First-principles data

Formula & Space group & Case & Functional & Remark & Formation energy with the Fermi level at midgap [eV] \\
\hline
Ba$_3$N$_2$OZn & P4/mmm & Al$_{\mathrm{Zn}}$, in the growth that favours it most & r2SCAN with HSE06 band edges & - & 1.35 \\
pyrite-type GeN2 & Pa-3 & C on N's site, in equilibrium with the phases into which the crystal would decompose & r2SCAN with HSE06 band edges & further charges may be stable & 0.45 \\
Mg$_6$O$_8$Ti & Fm-3m & V$_{\mathrm{O}}$, site 24e at 0.23 0 0, in the growth that favours it most & r2SCAN with HSE06 band edges & further charges may be stable & 0.74 \\
BaBiFMg & P4/nmm & C$_{\mathrm{Bi}}$, in the growth that favours it most & r2SCAN+rVV10 with HSE06 band edges & - & 2.18 \\
AlCuHg$_2$Te$_4$ & Pmn2$_1$ & Mg$_{\mathrm{Cu}}$, in the growth that favours it most & r2SCAN+rVV10 with HSE06 band edges & - & 0.30 \\
Mg2CdSeS2 & Cmc21 & F on Se's site, in the growth that favours it most & r2SCAN+rVV10 with HSE06 band edges & further charges may be stable & 1.02 \\
Zr2SeS3 & C2/m & S on Se's site, in the growth that favours it most & r2SCAN+rVV10 with HSE06 band edges & - & -0.01 \\
Ba3Si2As4 & C2/c & O on As's site, site 8f at 0.24 0.43 0.25, in the growth that favours it most & r2SCAN+rVV10 with HSE06 band edges & - & 1.42 \\
AgInGeTe4 & I-4 & Sb on Ge's site, in the growth that favours it most & r2SCAN+rVV10 with HSE06 band edges & further charges may be stable & 0.92 \\
palladium selenate & C2/c & V$_{\mathrm{O}}$, site 8f at 0.18 0.08 0.78, in equilibrium with the phases into which the crystal would decompose & r2SCAN with HSE06 band edges & further charges may be stable & 0.84 \\
TlBiTe2 & R-3m & Pb on Bi's site, in the growth that favours it most & r2SCAN+rVV10 with HSE06 band edges & - & -0.14 \\
FO$_5$SeSrV & Pbca & S$_{\mathrm{F}}$, in the growth that favours it most & r2SCAN with HSE06 band edges & further charges may be stable & 5.68 \\
O$_9$Ta$_2$Te$_2$ & P2$_1$/c & O$_{\mathrm{i}}$, in the growth that favours it most & r2SCAN with HSE06 band edges & further charges may be stable & 2.10 \\
3R delafossite CuO$_2$Y & - & F$_{\mathrm{O}}$, in the growth that favours it most & r2SCAN with HSE06 band edges & further charges may be stable & 2.29 \\
CuP$_3$Si$_2$ & Cc & C$_{\mathrm{P}}$, site 4a at 0.12 0.25 0.88, in the growth that favours it most & r2SCAN with HSE06 band edges & - & 1.40 \\
monoclinic indium monoselenide & - & V$_{\mathrm{Se}}$, in the growth that favours it most & r2SCAN+rVV10 with HSE06 band edges & - & 1.18 \\